When Bi<sub>5</sub>SiS<sub>4</sub> (I4/m) is calculated with HSE06, the calculated band gap is 0.00 eV.
We ran r2SCAN on Ni<sub>6</sub>Pt<sub>2</sub>Sb (P-1) and found that its Ni–Ni nearest-neighbor distance is 2.55 Å, its nearest-neighbour bond length d(Ni–Pt) is 2.55 Å and its nearest-neighbour bond length d(Ni–Sb) is 2.56 Å.
We ran HSE06+D3(BJ) on PuNTe (P4/nmm) and found that its DOS near E<sub>F</sub> (about ±0.2 eV) is 0.410 states/eV per atom, its spin polarization ratio near the Fermi energy is 23.41 % and its highest spin moment of any atom is 3.786 Bohr magnetons.
When SnGeTeSe (Pmn21) (temperature: 900, bands: hse06, carriers: holes, doping: 19) is calculated with phonons at Γ and the response to a field (r2SCAN+rVV10), the total (electronic + ionic) dielectric constant passed to AMSET is 25.5 and the effective energy of the polar optical phonons is 21 meV.
When SnNb3(PO4)6 (R3) is calculated with r2SCAN, the bulk modulus K is 65 GPa.
We ran r2SCAN+SOC on Mn<sub>2</sub>Pt<sub>9</sub>Bi (P4/mmm) and found that its spin magnetization is 0.61 T.
We ran r2SCAN on Ag<sub>6</sub>InGa<sub>2</sub> (P-1) and found that its imaginary part of the interband dielectric function at 0.5 eV is 103, its imaginary part of the interband dielectric function at 0.75 eV is 77, its imaginary part of the interband dielectric function at 1 eV is 48, its imaginary part of the interband dielectric function at 1.25 eV is 35, its imaginary part of the interband dielectric function at 1.5 eV is 27 and its imaginary part of the interband dielectric function at 2 eV is 18.
We ran r2SCAN+rVV10 shifted to the HSE06 gap on Cs<sub>2</sub>LiAlAs<sub>2</sub> (Ibam) and found that its a-axis refractive index at 589 nm is 2.86, its index of refraction for b-polarized light (589 nm) is 2.76 and its c-axis refractive index at 589 nm is 2.97.
When Zr<sub>2</sub>Co<sub>3</sub>Zn (R-3m) is calculated with r2SCAN+SOC, the μ<sub>orb</sub> of Co (spins ∥ c) is 0.062 Bohr magnetons and the local orbital moment on Co for spin quantisation along the a axis is 0.083 Bohr magnetons.
When valence-band holes in HfTi<sub>2</sub>Pd<sub>4</sub>As<sub>4</sub> (Pm) is calculated with HSE06+SOC, the maximum PF/τ at 300 K is 2.7 ×10¹⁰ W/(m K² s), the maximum PF/τ at 600 K is 5.8 ×10¹⁰ W/(m K² s) and the maximum PF/τ at 900 K is 8.3 ×10¹⁰ W/(m K² s).
We ran r2SCAN+rVV10 on Im-3m Nb(110) on P63cm YInO3(11-20) and found that its shortest distance across the interface is 2.01 Å and its interfacial dipole energy is 1.26 eV.
When La<sub>3</sub>BiS<sub>2</sub> (P-3m1) is calculated with r2SCAN+rVV10, the nearest-neighbour bond length d(La–S) is 2.98 Å and the nearest-neighbour bond length d(La–Bi) is 3.23 Å.
We ran r2SCAN+rVV10 on orthorhombic TaNi<sub>3</sub>(001) deposited on cubic Mg<sub>3</sub>NF<sub>3</sub>(100) (remark: this method failed a lab check: work of separation) and found that its interface separation energy is 1.53 J/m^2.
We ran r2SCAN on Li4Cl3Br (Pm-3m) (+2.4% biaxial strain in the (001) plane, other dimensions held) and found that its min. optical phonon freq. at Γ (imag. as negative) is 64.28 cm^-1.
We ran r2SCAN+rVV10 on amorphous Zn56Sn34W10 oxide (remark: a learned potential made the glass; this method failed its lab check; its conductivities tend to be low) and found that its κ<sub>AF</sub>(300 K) is 0.760 W m⁻¹ K⁻¹ and its thermal diffusivity D at T = 300 K is 0.294 mm²/s.
We ran r2SCAN on Si (Ia-3) (at 300 K) and found that its median speed of heat-carrying phonons is 3.8 km s⁻¹.
When N on O's site in Sc3Ga5O12 (Ia-3d) (in the growth that favours it most) is calculated with r2SCAN with HSE06 band edges (remark: further charges may be stable), the charge-state +3 formation energy (E<sub>F</sub> at the VB maximum) is -2.12 eV, the charge-state +2 formation energy (E<sub>F</sub> at the VB maximum) is -1.06 eV, the charge-state +1 formation energy (E<sub>F</sub> at the VB maximum) is 0.61 eV, the charge-state 0 formation energy (E<sub>F</sub> at the VB maximum) is 2.79 eV and the charge-state -1 formation energy (E<sub>F</sub> at the VB maximum) is 4.93 eV.
We ran r2SCAN-L on Ni<sub>2</sub>Cu (Immm) and found that its ΔH<sub>f</sub> is 0.04 eV/atom.
When SrInPuBr<sub>6</sub> (P-31c) is calculated with r2SCAN+rVV10, the magnetisation μ<sub>0M</sub> is 0.17 T.
When La<sub>2</sub>Ir<sub>3</sub>PtSb<sub>4</sub> (P-4m2) is calculated with r2SCAN, the average Bader charge of La is 1.63 e, the average Bader charge of Ir is -1.21 e, the average Bader charge of Pt is -0.96 e and the average Bader charge of Sb is 0.33 e.
When the Mössbauer signal from 119Sn nuclei in CsAgSnCl<sub>6</sub> (P312) is calculated with r2SCAN+rVV10, the Sn isomer shift δ (vs. CaSnO<sub>3</sub> or SnO<sub>2</sub>) is 0.69 mm/s, the quadrupolar splitting for Sn is 0.03 mm/s, the V<sub>zz</sub>(Sn) is -0.34 ×10²¹ V/m² and the η<sub>Q</sub>(Sn) is 0.00.
We ran r2SCAN on NiRh2Pt5 (Fmmm) and found that its stiffness matrix element C<sub>44</sub> is 119 GPa, its stiffness matrix element C<sub>55</sub> is 61.5 GPa and its stiffness matrix element C<sub>66</sub> is 123 GPa.
When Y<sub>4</sub>CBiSb (Cmcm) is calculated with r2SCAN+rVV10, the density of states at the Fermi level with spin-orbit coupling is 0.71 per eV per atom.
We ran r2SCAN on Sm3MnGaS7 (P63) and found that its 1D u<sub>rms</sub>(Sm) at 0 K is 0.037 Å, its 1D u<sub>rms</sub>(Mn) at 0 K is 0.049 Å, its 1D u<sub>rms</sub>(Ga) at 0 K is 0.042 Å and its 1D u<sub>rms</sub>(S) at 0 K is 0.051 Å.
We ran r2SCAN+U on Ca<sub>2</sub>CoF<sub>6</sub> (P2<sub>1</sub>/c) (at 300 K) and found that its lattice contribution to the thermal conductivity along a within one grain of size 100 nm is 2.2 W m⁻¹ K⁻¹, its grain-interior phonon thermal conductivity parallel to b at 100 nm grain size is 2.2 W m⁻¹ K⁻¹ and its c-axis lattice thermal conductivity of a single 100 nm grain is 1.6 W m⁻¹ K⁻¹.
We ran r2SCAN on rock-salt SrO (Fm-3m) and found that its average Bader volume of Sr is 17.0 Å³ and its average Bader volume of O is 17.3 Å³.
We ran DD-r2SCANH on IrF3 (R-3c) and found that its calculated band gap is 3.15 eV.
When CuZn<sub>2</sub>F<sub>8</sub> (P-1) is calculated with r2SCAN+rVV10, the E above hull is 114 meV/atom, the cohesive energy of the solid is 3.27 eV/atom and the calculated density is 4.60 g/cc.
When Ba<sub>2</sub>Sn<sub>7</sub> (R-3m) is calculated with r2SCAN, the ρλ along the worst axis is 29.0 ×10⁻¹⁶ Ω m².
We ran r2SCAN with HSE06 band edges on amorphous ZrO<sub>2</sub> with a Nb<sub>3</sub>Ti overlayer (remark: a learned potential made the glass; doubtful) and found that its Φ<sub>Bp</sub> is 4.174 eV.
We ran r2SCAN on TiNbMnRh (P4mm) and found that its ρλ along the worst axis is 147 ×10⁻¹⁶ Ω m².
We ran r2SCAN with HSE06 band edges on a H interstitial defect in NASICON-type NaHf<sub>2</sub>(AsO<sub>4</sub>)<sub>3</sub> and found that its transition level (1+/1−) above E<sub>v</sub> is 3.60 eV and its transition level (1+/1−) below E<sub>c</sub> is 2.60 eV.